First-principles data

r²SCAN+rVV10 predicts that Sn2PO4 [C2] has a shortest P–O bond length of 1.54 Å and a shortest Sn–O bond length of 2.13 Å.

r²SCAN+rVV10 gives BaSiSe3 [P21/c] a shortest Si–Se bond length of 2.21 Å and a shortest Ba–Se bond length of 3.28 Å.